DFT results

With r2SCAN, we obtain for monoclinic Y₄Co₂Pd (Cm) a 4d orbital population per Y atom (occupied states) of 2.0, an occupied Y 4d band center relative to the Fermi level of -1.71 eV, a 3d orbital population per Co atom (occupied states) of 7.9, an occupied Co 3d band center relative to the Fermi level of -1.90 eV, a 4d orbital population per Pd atom (occupied states) of 9.3 and an occupied Pd 4d band center relative to the Fermi level of -3.56 eV.